DFT results

ZrNa<sub>2</sub>K<sub>2</sub>S<sub>3</sub>Se (Cm) was studied in PET-OMat-S (machine-learned potential), where its lowest zone-center optical phonon frequency (negative if imaginary) equals 54.11 cm⁻¹.
SrBaPH (P6<sub>3</sub>mc) was studied in PBEsol, where its lowest zone-center optical phonon frequency (negative if imaginary) equals 54.77 cm⁻¹, its mean electronic dielectric constant ε<sub>∞</sub> equals 6.508, its n<sub>avg</sub> (long-wavelength limit, mean over directions) equals 2.551 and its optical anisotropy Δn (n<sub>e</sub> − n<sub>o</sub>) equals 0.024.
Within PBEsol, MgZn2S2Se (P3m1) (+0.5% biaxial strain in the (0001) plane) is found to have a lowest zone-center optical phonon frequency (negative if imaginary) of 50.99 cm⁻¹, an average lattice thermal conductivity at 300 K of 12.81 W/(m K), a basal-plane (⊥ c) lattice thermal conductivity at T = 300 K of 14.30 W/(m K), a κ<sub>ph</sub> ∥ c at 300 K of 9.824 W/(m K) and an isotopically pure lattice thermal conductivity κ<sub>pure</sub> at 300 K, averaged over x, y and z of 13.41 W/(m K).
W<sub>5</sub>TiSb<sub>2</sub> (P-4m2) was studied in HSE06, where its lowest zone-center optical phonon frequency (negative if imaginary) equals 93.21 cm⁻¹.
Within optPBE-vdW, NbWSSe3 (P3m1) (at 8 GPa) is found to have a lowest zone-center optical phonon frequency (negative if imaginary) of 35.01 cm⁻¹.
Within PBEsol, Cs<sub>2</sub>TeBr<sub>3</sub>Cl<sub>3</sub> (Cm) (remark: doubtful: it relaxed to a cell whose proportions differ from the given one's by over 8%) is found to have a lowest zone-center optical phonon frequency (negative if imaginary) of 24.78 cm⁻¹, a mean electronic dielectric constant ε<sub>∞</sub> of 3.780 and a n<sub>avg</sub> (long-wavelength limit, mean over directions) of 1.944.
Within PET-OMAD-S (machine-learned potential), RhZr<sub>2</sub>Mg (P4mm) (+1% uniaxial strain parallel to [110]) is found to have a lowest zone-center optical phonon frequency (negative if imaginary) of 119.7 cm⁻¹.
Within HSE06, HfLaP<sub>2</sub> (R-3m) is found to have a lowest zone-center optical phonon frequency (negative if imaginary) of 105.5 cm⁻¹.
YKS<sub>2</sub> (R-3m) (biaxial ε<sub>∥</sub> = -1%, (11-20) plane) was studied in r²SCAN+D3(BJ)-ATM, where its lowest zone-center optical phonon frequency (negative if imaginary) equals 114.9 cm⁻¹, its mean electronic dielectric constant ε<sub>∞</sub> equals 4.493 and its n<sub>avg</sub> (long-wavelength limit, mean over directions) equals 2.120.
chalcopyrite ZnGeSb<sub>2</sub> (I-42d) (biaxial ε<sub>∥</sub> = -3%, (001) plane) was studied in PBEsol, where its lowest zone-center optical phonon frequency (negative if imaginary) equals 44.66 cm⁻¹.
AlSrGeH (P3m1) was studied in rev-vdW-DF2, where its lowest zone-center optical phonon frequency (negative if imaginary) equals 121.8 cm⁻¹.
Ag2Zn2TeO6 (C2/m) (at 8 GPa) was studied in PBEsol, where its lowest zone-center optical phonon frequency (negative if imaginary) equals 47.42 cm⁻¹.
Fe<sub>2</sub>CrCSn (P4/mmm) (+3% axial strain along [001] at fixed cross-section) was studied in r2SCAN, where its lowest zone-center optical phonon frequency (negative if imaginary) equals 135.0 cm⁻¹.
TaZrCo<sub>4</sub>Si<sub>4</sub> (Cmmm) (biaxial ε<sub>∥</sub> = -1.6%, (001) plane) was studied in PET-MAD-S 1.6 (machine-learned potential), where its lowest zone-center optical phonon frequency (negative if imaginary) equals 75.00 cm⁻¹.
Within PET-OMat-S (machine-learned potential), Cu<sub>2</sub>BaGeS<sub>3</sub>Se (P1) (biaxial ε<sub>∥</sub> = +1%, (100) plane) (remark: doubtful: this method may have relaxed the cell to another structure than the given one) is found to have a lowest zone-center optical phonon frequency (negative if imaginary) of 31.50 cm⁻¹.
Within MACE-MPA-0 (machine-learned potential), LuRbO<sub>2</sub> (P6<sub>3</sub>/mmc) is found to have a lowest zone-center optical phonon frequency (negative if imaginary) of 39.11 cm⁻¹.